Computed values

ScPt5Ge (P4/mmm); r²SCAN, harmonic; ratio of the lowest phonon gap's upper edge to its lower (1 if there is no gap) by r2SCAN 1.1; zero-point energy by r2SCAN 27.1 meV per atom; vibrational entropy at 298 K by r2SCAN 256.2 J/(mol K)
BaCa2PdO5 (Immm); DFT (r2SCAN); energy above hull 37 meV/atom; cohesive energy 5.04 eV/atom; states at Fermi level 0.06 per eV per atom; unenhanced Sommerfeld coefficient 1.17 mJ/(mol K²); density 5.35 g/cm³
SrN (C2/m); DFT (r2SCAN); isochoric heat capacity (50 K) 11.0 J/(mol K); isochoric heat capacity (100 K) 25.8 J/(mol K); isochoric heat capacity (200 K) 39.0 J/(mol K); isochoric heat capacity (298 K) 43.4 J/(mol K); isochoric heat capacity (600 K) 47.4 J/(mol K); isochoric heat capacity (1000 K) 48.8 J/(mol K)
Sc4Pt2AgAu (R-3m); DFT (r2SCAN); energy above hull 12 meV/atom; cohesive energy 5.17 eV/atom; states at Fermi level 0.65 per eV per atom; unenhanced Sommerfeld coefficient 12.32 mJ/(mol K²); density 9.78 g/cm³; formation energy with spin-orbit coupling -0.953 eV/atom